First-principles data

Q: What does r2SCAN give for Ga₂NbPt₉ (P4/mmm)?
A: The formation energy relative to the convex hull is 0.0 meV atom⁻¹, the E_coh per atom is 5.84 eV/atom, the density of states at the Fermi level is 0.41 per eV per atom, the unrenormalized Sommerfeld coefficient γ0 is 11.6 mJ/(mol K²), the ρ_calc is 18.09 g/cm³ and the E_form (SOC) is -0.544 eV/atom.